Simulation summary

In3Ga3Al2P8 (space group P3m1); PET-OMat-S (machine-learned potential); unit-cell volume (16 atoms): 366.4 Å³